Task: estimate the r2SCAN meta-GGA result for Sc10In3Te3 [P-62m].
Answer: 5s orbital population per Te atom (occupied states) 1.7, mean energy of the filled tellurium 5s states measured from the Fermi level -12.92 eV, 5p orbital population per Te atom (occupied states) 4.4 and mean energy of the filled tellurium 5p states measured from the Fermi level -4.73 eV

Q: What does r2SCAN meta-GGA give for La2Ga3Ge [Fmmm]?
A: The 5d orbital population per La atom (occupied states) is 2.1, the mean energy of the filled lanthanum 5d states measured from the Fermi level is -1.89 eV, the 4f orbital population per La atom (occupied states) is 0.1, the mean energy of the filled lanthanum 4f states measured from the Fermi level is -1.73 eV, the 4s orbital population per Ga atom (occupied states) is 1.0 and the mean energy of the filled gallium 4s states measured from the Fermi level is -7.06 eV.

Q: What does r2SCAN+rVV10 give for C24H20O4PRe [I-4]?
A: The 5d orbital population per Re atom (occupied states) is 3.9, the barycentre of the filled part of the Re 5d band referenced to the valence band edge E_v is -3.88 eV, the 1s orbital population per H atom (occupied states) is 0.7, the barycentre of the filled part of the H 1s band referenced to the valence band edge E_v is -4.86 eV, the 2p orbital population per C atom (occupied states) is 2.9 and the barycentre of the filled part of the C 2p band referenced to the valence band edge E_v is -3.78 eV.

Task: estimate the r2SCAN meta-GGA result for HfTiPd4Al2 [P-6m2].
Answer: 5d orbital population per Hf atom (occupied states) 2.7, mean energy of the filled hafnium 5d states measured from the Fermi level -2.61 eV, 3d orbital population per Ti atom (occupied states) 2.7, mean energy of the filled titanium 3d states measured from the Fermi level -1.75 eV, 4d orbital population per Pd atom (occupied states) 9.2 and mean energy of the filled palladium 4d states measured from the Fermi level -3.86 eV

Task: estimate the r2SCAN meta-GGA result for Hf2ZrSnN [Cmcm].
Answer: 5d orbital population per Hf atom (occupied states) 2.9, mean energy of the filled hafnium 5d states measured from the Fermi level -2.55 eV, 4d orbital population per Zr atom (occupied states) 2.9, mean energy of the filled zirconium 4d states measured from the Fermi level -2.37 eV, 5s orbital population per Sn atom (occupied states) 1.3 and mean energy of the filled tin 5s states measured from the Fermi level -8.51 eV

Q: What does r2SCAN+rVV10 give for Cs2TcICl5 [I4mm]?
A: The 5p orbital population per Cs atom (occupied states) is 6.0, the barycentre of the filled part of the Cs 5p band referenced to the valence band edge E_v is -6.72 eV, the 4d orbital population per Tc atom (occupied states) is 5.2, the barycentre of the filled part of the Tc 4d band referenced to the valence band edge E_v is -2.92 eV, the 5p orbital population per I atom (occupied states) is 5.3 and the barycentre of the filled part of the I 5p band referenced to the valence band edge E_v is -1.00 eV.

Task: estimate the r2SCAN meta-GGA result for Mg2SnF6 [P-31m].
Answer: 5s orbital population per Sn atom (occupied states) 1.9, barycentre of the filled part of the Sn 5s band referenced to the valence band edge E_v -3.03 eV, 5p orbital population per Sn atom (occupied states) 0.6, barycentre of the filled part of the Sn 5p band referenced to the valence band edge E_v -4.66 eV, 2p orbital population per F atom (occupied states) 5.8 and barycentre of the filled part of the F 2p band referenced to the valence band edge E_v -3.96 eV

Q: What does r2SCAN meta-GGA give for Er4Rh7Sb6 [Im-3m]?
A: The 5p orbital population per Sb atom (occupied states) is 3.4 and the mean energy of the filled antimony 5p states measured from the Fermi level is -4.29 eV.

Q: What does r2SCAN+rVV10 give for RbPtP [P-6m2]?
A: The 4p orbital population per Rb atom (occupied states) is 6.0, the mean energy of the filled rubidium 4p states measured from the Fermi level is -11.96 eV, the 5d orbital population per Pt atom (occupied states) is 9.0, the mean energy of the filled platinum 5d states measured from the Fermi level is -3.66 eV, the 3p orbital population per P atom (occupied states) is 3.8 and the mean energy of the filled phosphorus 3p states measured from the Fermi level is -3.67 eV.

Task: estimate the r2SCAN+U result for yttrium manganate [P21/m].
Answer: 4d orbital population per Y atom (occupied states) 1.2, barycentre of the filled part of the Y 4d band referenced to the valence band edge E_v -2.79 eV, 3d orbital population per Mn atom (occupied states) 4.9, barycentre of the filled part of the Mn 3d band referenced to the valence band edge E_v -2.92 eV, 2p orbital population per O atom (occupied states) 5.0 and barycentre of the filled part of the O 2p band referenced to the valence band edge E_v -2.33 eV

Task: estimate the r2SCAN+U result for Al2CrO5 [Cmcm].
Answer: 3p orbital population per Al atom (occupied states) 0.6, barycentre of the filled part of the Al 3p band referenced to the valence band edge E_v -4.45 eV, 3d orbital population per Cr atom (occupied states) 3.9, barycentre of the filled part of the Cr 3d band referenced to the valence band edge E_v -3.24 eV, 2p orbital population per O atom (occupied states) 5.1 and barycentre of the filled part of the O 2p band referenced to the valence band edge E_v -3.38 eV

Task: estimate the r2SCAN meta-GGA result for Ti2NbGe2 [P4/mbm].
Answer: 3d orbital population per Ti atom (occupied states) 3.0, mean energy of the filled titanium 3d states measured from the Fermi level -1.74 eV, 4d orbital population per Nb atom (occupied states) 4.4, mean energy of the filled niobium 4d states measured from the Fermi level -1.78 eV, 4s orbital population per Ge atom (occupied states) 1.3 and mean energy of the filled germanium 4s states measured from the Fermi level -9.39 eV

Task: estimate the r2SCAN meta-GGA result for Sr3In2Ge4 [C2/m].
Answer: 5s orbital population per In atom (occupied states) 1.1, mean energy of the filled indium 5s states measured from the Fermi level -6.17 eV, 5p orbital population per In atom (occupied states) 2.1, mean energy of the filled indium 5p states measured from the Fermi level -3.87 eV, 4s orbital population per Ge atom (occupied states) 1.5 and mean energy of the filled germanium 4s states measured from the Fermi level -8.36 eV

Task: estimate the r2SCAN meta-GGA result for LiMgRhO4 [Imma].
Answer: 4d orbital population per Rh atom (occupied states) 6.7, barycentre of the filled part of the Rh 4d band referenced to the valence band edge E_v -3.98 eV, 2p orbital population per O atom (occupied states) 5.0 and barycentre of the filled part of the O 2p band referenced to the valence band edge E_v -2.83 eV

Task: estimate the r2SCAN meta-GGA result for ScCrRh4Ga2 [P4/mmm].
Answer: 3d orbital population per Sc atom (occupied states) 1.8, mean energy of the filled scandium 3d states measured from the Fermi level -3.00 eV, 3d orbital population per Cr atom (occupied states) 4.8, mean energy of the filled chromium 3d states measured from the Fermi level -2.11 eV, 4d orbital population per Rh atom (occupied states) 8.4 and mean energy of the filled rhodium 4d states measured from the Fermi level -2.95 eV

Q: What does r2SCAN meta-GGA give for Np2Pd2In [P4/mbm]?
A: The 6d orbital population per Np atom (occupied states) is 2.3, the mean energy of the filled neptunium 6d states measured from the Fermi level is -2.58 eV, the 5f orbital population per Np atom (occupied states) is 4.1, the mean energy of the filled neptunium 5f states measured from the Fermi level is -0.92 eV, the 4d orbital population per Pd atom (occupied states) is 9.2 and the mean energy of the filled palladium 4d states measured from the Fermi level is -3.62 eV.

Q: What does r2SCAN meta-GGA give for Y5Co2Pt [I4/mcm]?
A: The 4d orbital population per Y atom (occupied states) is 2.1, the mean energy of the filled yttrium 4d states measured from the Fermi level is -1.80 eV, the 3d orbital population per Co atom (occupied states) is 7.9, the mean energy of the filled cobalt 3d states measured from the Fermi level is -1.88 eV, the 5d orbital population per Pt atom (occupied states) is 9.0 and the mean energy of the filled platinum 5d states measured from the Fermi level is -3.57 eV.

Task: estimate the r2SCAN meta-GGA result for MgAg2Ga2 [C2/m].
Answer: 4d orbital population per Ag atom (occupied states) 9.8, mean energy of the filled silver 4d states measured from the Fermi level -5.37 eV, 4s orbital population per Ga atom (occupied states) 1.4, mean energy of the filled gallium 4s states measured from the Fermi level -6.02 eV, 4p orbital population per Ga atom (occupied states) 2.5 and mean energy of the filled gallium 4p states measured from the Fermi level -3.36 eV

Q: What does r2SCAN+rVV10 give for Rb2OsBr6 [I4/mmm]?
A: The 4p orbital population per Rb atom (occupied states) is 6.0, the barycentre of the filled part of the Rb 4p band referenced to the valence band edge E_v is -10.45 eV, the 5d orbital population per Os atom (occupied states) is 6.3, the barycentre of the filled part of the Os 5d band referenced to the valence band edge E_v is -3.39 eV, the 4p orbital population per Br atom (occupied states) is 5.4 and the barycentre of the filled part of the Br 4p band referenced to the valence band edge E_v is -2.86 eV.

Q: What does r2SCAN+rVV10 give for C24H18N10O10 [P-1]?
A: The 2p orbital population per N atom (occupied states) is 2.9 and the barycentre of the filled part of the N 2p band referenced to the valence band edge E_v is -5.42 eV.

Task: estimate the r2SCAN meta-GGA result for LaPd4In8 [I4/mmm].
Answer: 5d orbital population per La atom (occupied states) 2.3, mean energy of the filled lanthanum 5d states measured from the Fermi level -2.27 eV, 4f orbital population per La atom (occupied states) 0.1, mean energy of the filled lanthanum 4f states measured from the Fermi level -1.76 eV, 4d orbital population per Pd atom (occupied states) 9.3 and mean energy of the filled palladium 4d states measured from the Fermi level -3.22 eV

Task: estimate the r2SCAN meta-GGA result for La6RuIrPt2 [R3].
Answer: 5d orbital population per La atom (occupied states) 2.0, mean energy of the filled lanthanum 5d states measured from the Fermi level -2.28 eV, 4f orbital population per La atom (occupied states) 0.2, mean energy of the filled lanthanum 4f states measured from the Fermi level -2.19 eV, 4d orbital population per Ru atom (occupied states) 7.5 and mean energy of the filled ruthenium 4d states measured from the Fermi level -1.91 eV

Q: What does r2SCAN meta-GGA give for LiCa2Rh2 [Immm]?
A: The 4d orbital population per Rh atom (occupied states) is 8.8 and the mean energy of the filled rhodium 4d states measured from the Fermi level is -2.13 eV.

Q: What does r2SCAN+U+rVV10 give for Cr3(PO4)4 [Cccm]?
A: The 3d orbital population per Cr atom (occupied states) is 4.0, the mean energy of the filled chromium 3d states measured from the Fermi level is -3.15 eV, the 3p orbital population per P atom (occupied states) is 1.0, the mean energy of the filled phosphorus 3p states measured from the Fermi level is -5.65 eV, the 2p orbital population per O atom (occupied states) is 4.9 and the mean energy of the filled oxygen 2p states measured from the Fermi level is -3.63 eV.

Q: What does r2SCAN meta-GGA give for LaPtAuGa2 [P4/nmm]?
A: The 5d orbital population per Au atom (occupied states) is 9.5, the mean energy of the filled gold 5d states measured from the Fermi level is -5.35 eV, the 4s orbital population per Ga atom (occupied states) is 1.2, the mean energy of the filled gallium 4s states measured from the Fermi level is -6.73 eV, the 4p orbital population per Ga atom (occupied states) is 2.2 and the mean energy of the filled gallium 4p states measured from the Fermi level is -3.22 eV.

Task: estimate the r2SCAN meta-GGA result for ScHfAu4 [P4/mmm].
Answer: 3d orbital population per Sc atom (occupied states) 1.9, mean energy of the filled scandium 3d states measured from the Fermi level -2.78 eV, 5d orbital population per Hf atom (occupied states) 3.1, mean energy of the filled hafnium 5d states measured from the Fermi level -3.39 eV, 5d orbital population per Au atom (occupied states) 9.6 and mean energy of the filled gold 5d states measured from the Fermi level -5.30 eV

Q: What does r2SCAN+rVV10 give for TlAgZrSe3 [P21/m]?
A: The 6s orbital population per Tl atom (occupied states) is 1.9, the barycentre of the filled part of the Tl 6s band referenced to the valence band edge E_v is -4.72 eV, the 6p orbital population per Tl atom (occupied states) is 1.0, the 4d orbital population per Ag atom (occupied states) is 9.8, the barycentre of the filled part of the Ag 4d band referenced to the valence band edge E_v is -4.31 eV and the 4d orbital population per Zr atom (occupied states) is 2.7.

Q: What does r2SCAN+rVV10 give for Cs2PtI2Br4 [I4/mmm]?
A: The 5p orbital population per Cs atom (occupied states) is 6.0, the barycentre of the filled part of the Cs 5p band referenced to the valence band edge E_v is -7.04 eV, the 5d orbital population per Pt atom (occupied states) is 8.4, the barycentre of the filled part of the Pt 5d band referenced to the valence band edge E_v is -3.59 eV, the 5p orbital population per I atom (occupied states) is 5.3 and the barycentre of the filled part of the I 5p band referenced to the valence band edge E_v is -1.30 eV.

Q: What does r2SCAN+rVV10 give for La3GeBi [Cmcm]?
A: The 5d orbital population per La atom (occupied states) is 2.1, the mean energy of the filled lanthanum 5d states measured from the Fermi level is -1.71 eV, the 4f orbital population per La atom (occupied states) is 0.1, the mean energy of the filled lanthanum 4f states measured from the Fermi level is -1.39 eV, the 4s orbital population per Ge atom (occupied states) is 1.3 and the mean energy of the filled germanium 4s states measured from the Fermi level is -7.83 eV.

Q: What does r2SCAN meta-GGA give for La6AuSi2 [Immm]?
A: The 5d orbital population per La atom (occupied states) is 2.2, the mean energy of the filled lanthanum 5d states measured from the Fermi level is -1.46 eV, the 4f orbital population per La atom (occupied states) is 0.1, the mean energy of the filled lanthanum 4f states measured from the Fermi level is -1.24 eV, the 5d orbital population per Au atom (occupied states) is 9.5 and the mean energy of the filled gold 5d states measured from the Fermi level is -4.66 eV.

Task: estimate the r2SCAN meta-GGA result for K2BaThO4 [P2/m].
Answer: 3p orbital population per K atom (occupied states) 6.0, barycentre of the filled part of the K 3p band referenced to the valence band edge E_v -12.93 eV, 5p orbital population per Ba atom (occupied states) 5.9, barycentre of the filled part of the Ba 5p band referenced to the valence band edge E_v -10.60 eV, 6d orbital population per Th atom (occupied states) 1.5 and barycentre of the filled part of the Th 6d band referenced to the valence band edge E_v -1.95 eV

Q: What does r2SCAN meta-GGA give for TaCoNi2 [Pmmn]?
A: The 5d orbital population per Ta atom (occupied states) is 4.2, the mean energy of the filled tantalum 5d states measured from the Fermi level is -3.22 eV, the 3d orbital population per Co atom (occupied states) is 7.8, the mean energy of the filled cobalt 3d states measured from the Fermi level is -2.40 eV, the 3d orbital population per Ni atom (occupied states) is 8.8 and the mean energy of the filled nickel 3d states measured from the Fermi level is -2.39 eV.